Computed values

PBEsol+DMFT gives orthorhombic iron diboride (FeB2) in Pmmn, No. 59 a γ of 2.391 mJ/(mol K²).